Simulation summary

Q: What does r2SCAN meta-GGA give for MgTaPd4 in C2/m?
A: The Ta-5d N(E_F) per eV per Ta atom is 1.09 and the Pd-4d N(E_F) per eV per Pd atom is 0.25.

Task: estimate the r2SCAN meta-GGA result for Y4GeSiC in Cmcm.
Answer: Y-4d N(E_F) per eV per Y atom 0.081, Ge-4s N(E_F) per eV per Ge atom 0.002, Ge-4p N(E_F) per eV per Ge atom 0.059, Si-3p N(E_F) per eV per Si atom 0.058 and C-2p N(E_F) per eV per C atom 0.037

Q: What does r2SCAN meta-GGA give for YbAgGe in P-62m?
A: The Yb-5d N(E_F) per eV per Yb atom is 0.45, the Yb-4f N(E_F) per eV per Yb atom is 3.77, the Ag-4d N(E_F) per eV per Ag atom is 0.12, the Ge-4s N(E_F) per eV per Ge atom is 0.016 and the Ge-4p N(E_F) per eV per Ge atom is 0.73.

Q: What does r2SCAN meta-GGA give for Nb5VRu6 in Immm?
A: The Nb-4d N(E_F) per eV per Nb atom is 0.57, the V-3d N(E_F) per eV per V atom is 0.50 and the Ru-4d N(E_F) per eV per Ru atom is 0.51.

Task: estimate the r2SCAN meta-GGA result for HoAl3 in R-3m.
Answer: Ho-5d N(E_F) per eV per Ho atom 0.40 and Al-3p N(E_F) per eV per Al atom 0.18

Q: What does r2SCAN meta-GGA give for LaRh2P2 in P4/nmm?
A: The La-5d N(E_F) per eV per La atom is 0.52, the La-4f N(E_F) per eV per La atom is 0.092, the Rh-4d N(E_F) per eV per Rh atom is 0.57 and the P-3p N(E_F) per eV per P atom is 0.29.

Q: What does r2SCAN meta-GGA give for VW2Mo5 in I4/mmm?
A: The V-3d N(E_F) per eV per V atom is 0.52, the W-5d N(E_F) per eV per W atom is 0.28 and the Mo-4d N(E_F) per eV per Mo atom is 0.42.

Task: estimate the r2SCAN+rVV10 result for NaIn2PaTe4 in P2/m.
Answer: In-5s N(E_F) per eV per In atom 0.44, In-5p N(E_F) per eV per In atom 0.024, Pa-6d N(E_F) per eV per Pa atom 0.53, Pa-5f N(E_F) per eV per Pa atom 1.05, Te-5s N(E_F) per eV per Te atom 0.014 and Te-5p N(E_F) per eV per Te atom 0.20

Q: What does r2SCAN meta-GGA give for Zr2Co12Si7 in P-6?
A: The Zr-4d N(E_F) per eV per Zr atom is 0.76, the Co-3d N(E_F) per eV per Co atom is 0.69 and the Si-3p N(E_F) per eV per Si atom is 0.20.

Q: What does r2SCAN meta-GGA give for Ca2Rh3Ir2B4 in Fmmm?
A: The Ca-3d N(E_F) per eV per Ca atom is 0.15, the Rh-4d N(E_F) per eV per Rh atom is 0.40, the Ir-5d N(E_F) per eV per Ir atom is 0.29 and the B-2p N(E_F) per eV per B atom is 0.28.

Task: estimate the r2SCAN+U result for Ag2CrH2F8 in C2/m.
Answer: Ag-4d N(E_F) per eV per Ag atom 0.85, Cr-3d N(E_F) per eV per Cr atom 0.70, H-1s N(E_F) per eV per H atom 0.001 and F-2p N(E_F) per eV per F atom 0.12

Q: What does r2SCAN meta-GGA give for Ca6Mg2P in Fm-3m?
A: The Ca-3d N(E_F) per eV per Ca atom is 0.67 and the P-3p N(E_F) per eV per P atom is 0.090.